Within r2SCAN+U, Sr2CoF6 [P21/c] is found to have a mean net atomic charge of Sr from Bader analysis of 1.73 e, a mean net atomic charge of Co from Bader analysis of 1.49 e and a mean net atomic charge of F from Bader analysis of -0.83 e.
K3Ag3Ta2S8 [C2/c] was studied in r2SCAN+rVV10, where its mean net atomic charge of K from Bader analysis equals 0.85 e, its mean net atomic charge of Ag from Bader analysis equals 0.34 e, its mean net atomic charge of Ta from Bader analysis equals 1.99 e and its mean net atomic charge of S from Bader analysis equals -0.94 e.
Within r2SCAN+rVV10, C10H12S4 [P-1] is found to have a mean net atomic charge of C from Bader analysis of -0.12 e, a mean net atomic charge of H from Bader analysis of 0.03 e and a mean net atomic charge of S from Bader analysis of 0.23 e.
Within r2SCAN+U, CaCuMgF6 [C2/c] is found to have a mean net atomic charge of Ca from Bader analysis of 1.71 e, a mean net atomic charge of Cu from Bader analysis of 1.45 e, a mean net atomic charge of Mg from Bader analysis of 1.79 e and a mean net atomic charge of F from Bader analysis of -0.83 e.